r2SCAN+rVV10 gives monoclinic Cd2Sn2Sb3N (space group C2) a volume of the conventional unit cell (Z = 2) of 453.1 Å³.